Computed values

r2SCAN run on Cu2SnO4 [C2/m] finished: mean distance from the Cu site to its 4 nearest neighbours = 1.939 Å